C3Ti2W in P-3m1, trigonal was studied in r²SCAN, where its V/N equals 10.2 A^3/atom.
Within r²SCAN, MgNi2In2 in P-3m1 is found to have an interband contribution to ε2 at 0.5 eV of 16, an interband contribution to ε2 at 0.75 eV of 23, an interband contribution to ε2 at 1 eV of 14, an interband contribution to ε2 at 1.25 eV of 15, an interband contribution to ε2 at 1.5 eV of 12 and an interband contribution to ε2 at 2 eV of 9.3.
Within r²SCAN, ScAlB3 in Cmcm is found to have a net magnetic moment μ of 0.00 μB per atom.
Within r2SCAN+rVV10, AgInS2 (101) grown on Zn3Mo2O9 (001) is found to have a W_sep of 0.65 J/m², a shortest nearest-neighbour distance across the interface of 2.11 Å and an interface dipole potential step ΔV of -0.57 eV.
Within r²SCAN, Li4PdIrO6 in C2 is found to have a net magnetic moment μ of 0.08 μB per atom.
Within HSE, LaRuSn in P4/nmm is found to have a calculated band-gap energy of 0.00 eV.
Within r²SCAN, the Er5HgTl3(11-21) surface in P63/mcm, hexagonal is found to have a surface formation energy of 1.18 J/m².
Co3Zr in R-3m, rhombohedral was studied in r²SCAN, where its heat of formation equals -0.16 eV atom⁻¹.